DFT results

Formula; Symmetry; Theory; Unit cell volume (Z = 4) [Å³]
FeGaHo; Pnma, #62; DFT-PBE; 220.9
BaGaSn; P63/mmc; DFT-r2SCAN; 383.2